First-principles data

- K2AuAs [No. 63]: r²SCAN conventional cell volume (16 atoms) 471.7 Å³
- In3Al5O12 [Ia-3d]: r²SCAN unit-cell volume 1656 Å³, number of atoms in the cell 160
- CdGaSn2 [No. 123]: r²SCAN unit-cell volume 95.21 Å³, number of atoms in the cell 4, volume per atom 23.80 Å³
- H2GaBr5 [P1]: r2SCAN+D3(BJ) unit-cell volume (Z = 1) 219.2 Å³, volume per atom 27.40 Å³
- InGa3P2Sb2 [No. 6]: HSE06 unit-cell volume 205.4 Å³, number of formula units Z 1
- BaLa2Ge5 [No. 43]: HSE06 unit cell volume 1701 Å³, number of formula units Z 8
- AlSc2In [Pmmm]: HSE06 cell volume V 83.45 Å³, number of formula units Z 1, volume per atom 20.86 Å³
- TlPuSn2Br8 [P2/m]: r2SCAN+rVV10 unit cell volume (12 atoms) 430.7 Å³
- lithium tantalate [No. 65]: HSE06 volume of the conventional unit cell (20 atoms) 255.9 Å³
- TiMoS3Se [No. 160]: BEEF-vdW conventional cell volume (hexagonal axes) 373.8 Å³, number of atoms in the cell 18
- Ti2VO6 [P42/mnm]: r2SCAN+U volume of the unit cell 184.3 Å³, number of formula units Z 2
- Sn3ZnO4 [No. 38]: PBE+D3(BJ) unit-cell volume (Z = 2) 278.8 Å³
- Cu3ScS3 [No. 162]: r²SCAN cell volume 226.7 Å³, number of formula units Z 2
- D022 VNi3 [I4/mmm]: PBE unit cell volume (Z = 2) 89.86 Å³
- ZrSi2S6 [No. 14]: r2SCAN+rVV10 conventional cell volume 828.4 Å³, number of formula units Z 4, volume per atom 23.01 Å³
- La2Y3TaWO12 [C2]: r²SCAN unit cell volume 536.6 Å³, number of formula units Z 2, volume per atom 14.12 Å³
- Ag2CdHfSe2Te2 [Fmm2]: HSE06 cell volume (Z = 4) 993.2 Å³
- Ag2BaSe2 [No. 139]: r²SCAN volume of the conventional unit cell 250.5 Å³, number of atoms in the cell 10
- CuPdNi2Ge2 [No. 99]: HSE03 unit-cell volume 80.59 Å³, number of formula units Z 1
- Pt2MnGa [Fm-3m]: PBE unit cell volume (16 atoms) 240.7 Å³
- BGaAl2N4 [I-4]: PBEsol cell volume 150.0 Å³, number of formula units Z 2, volume per atom 9.375 Å³
- CsAs3O4Cl2 [No. 1]: r2SCANh unit cell volume 244.7 Å³, number of atoms in the cell 10
- Li2TaOsSe6 [No. 146]: MACE-MPA-0 (machine-learned potential) unit cell volume (hexagonal axes, 30 atoms) 618.5 Å³
- NaGaSe2 [No. 122]: r2SCAN+rVV10 conventional cell volume (Z = 4) 412.2 Å³